Simulation summary

compound	space group	method	result
orthorhombic Al3 As2 Ga1 P1 Sb1	Amm2	DFT-HSE06	unit-cell volume 380.1 Å³; number of formula units Z 2
RuCo4Al5	P4/mmm	SOGGA	unit-cell volume 116.3 Å³; number of formula units Z 1; volume per atom 11.63 Å³
monoclinic Re1 S2 Se2 W1	Pm	DFT (LDA)	unit-cell volume 215.6 Å³; number of atoms in the cell 12; volume per atom 17.96 Å³
monoclinic Ag1 Na1 O2	C2/m	PET-OMat-S (machine-learned potential)	unit-cell volume (8 atoms) 109.5 Å³
orthorhombic Ag2 Ge1 S1 Te2	Cmc2_1	DFT-PBEsol	unit-cell volume (24 atoms) 647.3 Å³
Sr3GeO	Imma	MACE-MPA-0 (machine-learned potential)	unit-cell volume 515.9 Å³; number of formula units Z 4; volume per atom 25.79 Å³
Zr2Ni7	C2/m	MACE-MPA-0 (machine-learned potential)	unit-cell volume (Z = 2) 235.2 Å³
hexagonal Al2 P1 Zr6	P-62m	PET-OMat-S (machine-learned potential)	unit-cell volume 183.1 Å³; number of atoms in the cell 9